Calculated properties

Calculations on BaI4Li2 [C2/m] with hybrid DFT (HSE06) (remark: doubtful: two programs disagree under PBEsol) yield a unit-cell volume (14 atoms) of 603.4 Å³ and a volume per atom of 43.10 Å³.
With DFT (PBEsol), we obtain for CaF8Mg3 [Pm-3m] a unit-cell volume of 130.5 Å³, a number of atoms in the cell of 12 and a volume per atom of 10.87 Å³.
Calculations on Ag3Ga3Sn2 [Pmm2] with DFT (PBE) yield a unit-cell volume of 167.6 Å³ and a number of atoms in the cell of 8.
Calculations on AsBaPd [P213] with DFT (PBEsol) yield a unit-cell volume (Z = 4) of 302.2 Å³ and a volume per atom of 25.18 Å³.
Calculations on As2Cs2Si [Ibam] with r²SCAN+rVV10 yield a unit-cell volume (20 atoms) of 699.4 Å³ and a volume per atom of 34.97 Å³.
With DFT (r2SCAN), we obtain for EuGe4In2Ir4 [I-42m] a unit-cell volume of 419.8 Å³ and a number of atoms in the cell of 22.
With MACE-MPA-0 (machine-learned potential), we obtain for Ba2OSn2Y2 [I4/mmm] a unit-cell volume of 428.0 Å³ and a number of formula units Z of 2.
With RPBE, we obtain for Cu2Te [C2/c] a unit-cell volume of 313.5 Å³ and a number of atoms in the cell of 12.
Calculations on AlAs3In3Sb [Pmm2] with PET-MAD-S 1.6 (machine-learned potential) yield a unit-cell volume of 228.5 Å³ and a number of atoms in the cell of 8.
With AM05, we obtain for Cu2Sb [Fm-3m] a unit-cell volume of 218.2 Å³, a number of formula units Z of 4 and a volume per atom of 18.18 Å³.
With DFT (PBEsol), we obtain for BeHg4S4Se [R3m] a unit-cell volume (hexagonal axes) of 709.6 Å³ and a number of atoms in the cell of 30.
Calculations on GePdTi [P-62m] with DFT (r2SCAN) yield a unit-cell volume of 139.9 Å³, a number of formula units Z of 3 and a volume per atom of 15.54 Å³.
Calculations on Fe3MnTi2 [P63/mmc] with DFT (r2SCAN) yield a unit-cell volume (12 atoms) of 162.2 Å³.
Calculations on Y6AlSb2 [P-62m] with PET-OMAD-S (machine-learned potential) yield a unit-cell volume of 245.1 Å³ and a number of formula units Z of 1.
Calculations on LiRbSe [P4/nmm] with DFT (PBEsol) yield a unit-cell volume of 155.0 Å³, a number of atoms in the cell of 6 and a volume per atom of 25.84 Å³.
Calculations on Al3As3In2Sb2 [R3m] with DFT (r2SCAN) yield a unit-cell volume (hexagonal axes) of 825.3 Å³ and a number of formula units Z of 3.
Calculations on Al2As6BGa2In [Cm] with PET-OMAD-S (machine-learned potential) yield a unit-cell volume of 526.9 Å³ and a number of atoms in the cell of 24.
Calculations on CuScZn3 [P21/m] with DFT (r2SCAN) yield a unit-cell volume of 152.3 Å³, a number of formula units Z of 2 and a volume per atom of 15.23 Å³.
With r²SCAN+rVV10, we obtain for Al2Cu2SeTe3 [C2] a unit-cell volume of 408.5 Å³ and a number of atoms in the cell of 16.
Calculations on rock-salt MgSe [Fm-3m] with PBE+D3 yield a unit-cell volume of 167.4 Å³ and a number of atoms in the cell of 8.
With DFT (PBEsol), we obtain for AlAs2Ga3P2 [Pmm2] a unit-cell volume of 171.3 Å³ and a number of formula units Z of 1.
Calculations on cubic O3SrTi [Pm-3m] with optB86b-vdW yield a unit-cell volume of 59.80 Å³ and a number of formula units Z of 1.
With DFT (PBEsol), we obtain for AlLa2Pd6 [P-3m1] a unit-cell volume (Z = 1) of 166.1 Å³.
With r²SCAN+rVV10, we obtain for (C12H10O4N2)Cl2 [C2] a unit-cell volume of 636.0 Å³ and a number of formula units Z of 2.